Calculations on antisite Te on the Cd sublattice (Te_Cd) in ordered Mg0.25Cd0.75Te (I-42m) (Wyckoff 4d, x = 0, y = 0.5, z = 0.25) with r²SCAN+rVV10 with HSE06 band edges yield a double acceptor level (-/2-) above Ev of 1.54 eV and a double acceptor level (-/2-) below Ec of 0.47 eV. With DFT (PBEsol), we obtain for Y3LaBa3O9 (R3) a CBM effective mass of 0.45 m_e.